Calculated properties

crystal & space group & theory & result \\
\hline
tetragonal Al$_4$Ru$_5$W & No. 123 & DFT-HSE06 & conventional cell volume 135.0 Å³; number of formula units Z 1 \\
hexagonal NaIBr$_2$ & No. 194 & DFT (LDA) & conventional cell volume (Z = 2) 269.6 Å³; volume per atom 33.70 Å³ \\